Computed values

SrGa2B2O7 in No. 63 | r2SCAN meta-GGA | mean phonon frequency (Sr) 125 cm-1 | mean phonon frequency (Ga) 249 cm-1 | mean phonon frequency (B) 908 cm-1 | mean phonon frequency (O) 508 cm-1
FeNbO3F in No. 11 | r2SCAN+U | mean phonon frequency (Fe) 180 cm-1 | mean phonon frequency (Nb) 271 cm-1 | mean phonon frequency (O) 436 cm-1 | mean phonon frequency (F) 271 cm-1
SrCuSeF in No. 129 | r2SCAN meta-GGA | mean phonon frequency (Sr) 131 cm-1 | mean phonon frequency (Cu) 85 cm-1 | mean phonon frequency (Se) 139 cm-1 | mean phonon frequency (F) 259 cm-1
BiInO4 in No. 13 | r2SCAN meta-GGA | mean phonon frequency (Bi) 152 cm-1 | mean phonon frequency (In) 167 cm-1 | mean phonon frequency (O) 415 cm-1
Zr2Se3S3 in No. 6 | r2SCAN+rVV10 | mean phonon frequency (Zr) 187 cm-1 | mean phonon frequency (Se) 158 cm-1 | mean phonon frequency (S) 245 cm-1
BiCu2O4 in No. 88 | r2SCAN meta-GGA | mean phonon frequency 312 cm-1 | Debye temperature of the mean phonon frequency 598 K | widest phonon gap 0 cm-1 | zero point energy 58.0 meV/atom | isochoric specific heat at 298 K 0.352 J/(g K)
BaLaCrO4 in No. 107 | r2SCAN+U | mean phonon frequency (Ba) 127 cm-1 | mean phonon frequency (La) 127 cm-1 | mean phonon frequency (Cr) 314 cm-1 | mean phonon frequency (O) 369 cm-1